Calculated properties

| Compound | Symmetry | Functional | Energy above hull [meV/atom] | Cohesive energy [eV/atom] | States at Fermi level [per eV per atom] | Unenhanced Sommerfeld coefficient [mJ/(mol K²)] | Density [g/cm³] |
|---|---|---|---|---|---|---|---|
| Ba<sub>4</sub>Pd<sub>4</sub>In | P4<sub>2</sub>/n, tetragonal | r2SCAN | 89 | 3.53 | 0.60 | 12.78 | 6.46 |